Computed values

| Crystal | Symmetry | Theory | Result |
|---|---|---|---|
| PdTeIBr | P-1 | r²SCAN+rVV10 | volume of the conventional unit cell 231.7 Å³; number of formula units Z 2 |
| Heusler Cu2TiIn | Fm-3m | r²SCAN+rVV10 | volume of the conventional unit cell (16 atoms) 235.4 Å³ |
| orthorhombic TlMnFeS3 | C2221 | r²SCAN | volume of the conventional unit cell 564.0 Å³; number of atoms in the cell 24 |
| HfTiGe2Si2 | F222 | MACE-MPA-0 (machine-learned potential) | volume of the conventional unit cell (24 atoms) 382.8 Å³ |
| Nb2Ru3Al | P4/mmm | r²SCAN+SOC | volume of the conventional unit cell (Z = 1) 89.81 Å³ |
| rhombohedral BaMg2Cd6 | R-3m | r²SCAN | volume of the conventional unit cell (hexagonal axes, 54 atoms) 1364 Å³ |
| tetragonal HfPt4Cu3 | I4/mmm | r²SCAN | volume of the conventional unit cell (Z = 2) 231.4 Å³ |
| Co-åkermanite (Ca2CoSi2O7) | - | r²SCAN+U | volume of the conventional unit cell 307.0 Å³; number of atoms in the cell 24; volume per atom 12.79 Å³ |